Task: estimate the r²SCAN result for In5GaF8 in I-4.
Answer: energy above the convex hull 87 meV per atom, crystal binding energy relative to isolated atoms 3.64 eV per atom and volumetric mass density 4.74 g/cc

Q: What does r²SCAN give for LaAs3O9 in Cmcm?
A: The energy above the convex hull is 89 meV per atom, the crystal binding energy relative to isolated atoms is 4.70 eV per atom and the volumetric mass density is 5.85 g/cc.

Task: estimate the r²SCAN+U result for Co2Fe3Nb(PO4)6 in R3.
Answer: energy above the convex hull 27 meV per atom and volumetric mass density 3.57 g/cc

Q: What does r²SCAN give for KAgRe2O8 in C2/m?
A: The energy above the convex hull is 48 meV per atom, the crystal binding energy relative to isolated atoms is 5.15 eV per atom, the volumetric mass density is 5.45 g/cc and the SOC-corrected formation energy is -1.674 eV per atom.

Task: estimate the r²SCAN+rVV10 result for BaMgSiSe4 in P21/m.
Answer: energy above the convex hull 78 meV per atom, crystal binding energy relative to isolated atoms 4.13 eV per atom and volumetric mass density 4.50 g/cc

Task: estimate the r²SCAN+rVV10 result for (PCl4)(Cl3) in P-421m.
Answer: energy above the convex hull 0.0 meV per atom, crystal binding energy relative to isolated atoms 2.26 eV per atom and volumetric mass density 1.99 g/cc

Task: estimate the r²SCAN result for Cu3O2(AsO4) in Cmc21.
Answer: energy above the convex hull 70 meV per atom, crystal binding energy relative to isolated atoms 4.02 eV per atom and volumetric mass density 4.94 g/cc

Task: estimate the r²SCAN+U result for MgCo2O4 in Fd-3m.
Answer: energy above the convex hull 0.0 meV per atom and volumetric mass density 5.18 g/cc

Q: What does r²SCAN give for Rb3Ac2InO6 in C2/m?
A: The energy above the convex hull is 65 meV per atom, the crystal binding energy relative to isolated atoms is 4.74 eV per atom, the volumetric mass density is 6.60 g/cc and the SOC-corrected formation energy is -2.346 eV per atom.

Task: estimate the r²SCAN+rVV10 result for gamma-NaAsSe2.
Answer: energy above the convex hull 0.0 meV per atom, crystal binding energy relative to isolated atoms 3.04 eV per atom and volumetric mass density 4.16 g/cc

Q: What does r²SCAN give for RaSr(O2)2 in C2/m?
A: The energy above the convex hull is 59 meV per atom, the crystal binding energy relative to isolated atoms is 4.41 eV per atom, the volumetric mass density is 6.17 g/cc and the SOC-corrected formation energy is -1.972 eV per atom.

Task: estimate the r²SCAN result for LiBa2B5O10 in P21/m.
Answer: energy above the convex hull 0.0 meV per atom, crystal binding energy relative to isolated atoms 6.46 eV per atom and volumetric mass density 3.93 g/cc